| Formula | Space group | Case | Method | Remark | Result |
|---|---|---|---|---|---|
| Magnéli phase tetratitanium heptoxide | - | - | PBE | - | spin magnetic moment of Ti 0.28 μ_B |
| CaPtAl | Pnma | dilute Zn solute | r²SCAN | it replaces Al | heat of solution ΔH_sol at the solubility limit 0.02 eV; relaxation volume ΔV_rel -0.1 Å³ per solute atom |